Simulation summary

## Ni2ZnB2 (Cmmm)
r2SCAN+rVV10 results
volume per atom: 9.0 A^3/atom